Calculated properties

We ran PET-MAD-S 1.6 (machine-learned potential) on magnesium metavanadate in C2/m (at 8 GPa) and found that its isotropic average of the lattice thermal conductivity tensor at 300 K is 7.168 W/m-K and its isotopically pure lattice thermal conductivity κ$_{pure}$ at 300 K, averaged over x, y and z is 7.189 W/m-K.